crystal & space group & method & remark & result \\
\hline
thortveitite-type In2Ge2O7 & C2/m & r2SCAN & - & volume of the conventional unit cell (Z = 2) 285.3 Å³ \\
BeZn3Se4 & P-43m & PBEsol & - & volume of the conventional unit cell (Z = 1) 167.0 Å³; volume per atom 20.88 Å³ \\
KPuBr$_5$ (potassium plutonium bromide) & C2/c & r2SCAN+U & - & volume of the conventional unit cell 1105 Å³; number of atoms in the cell 28 \\
Fe-Rh compound FeRh & R-3m & r2SCAN & - & volume of the conventional unit cell (hexagonal axes) 78.48 Å³; number of formula units Z 3 \\
Zr$_2$GaP (zirconium gallium phosphide) & Cmcm & PET-OMat-S (machine-learned potential) & - & volume of the conventional unit cell (16 atoms) 305.4 Å³; volume per atom 19.09 Å³ \\
CaZr$_3$N$_4$ (calcium zirconium nitride) & Pm-3m & r2SCAN & - & volume of the conventional unit cell (8 atoms) 99.20 Å³ \\
NbIrCu4 & F-43m & r2SCAN & - & volume of the conventional unit cell (24 atoms) 303.1 Å³; volume per atom 12.63 Å³ \\
Ba$_2$Sb$_2$Se$_5$ & P2$_1$ & r2SCAN+rVV10 & - & volume of the conventional unit cell 1129 Å³; number of formula units Z 4; volume per atom 31.35 Å³ \\
SrAg$_2$Te$_2$ (strontium silver telluride) & P-3m1 & PBEsol & - & volume of the conventional unit cell (5 atoms) 139.9 Å³ \\
PdNiSi$_4$ (palladium nickel silicide) & R-3m & PBEsol & - & volume of the conventional unit cell (hexagonal axes) 260.8 Å³; number of atoms in the cell 18 \\
AgFe$_2$SbTe$_4$ & Ama2 & PBEsol & not the ground state & volume of the conventional unit cell 921.7 Å³; number of formula units Z 4; volume per atom 28.80 Å³ \\
fcc Ni & - & MEAM (force field) & - & volume of the conventional unit cell 43.67 Å³; number of atoms in the cell 4 \\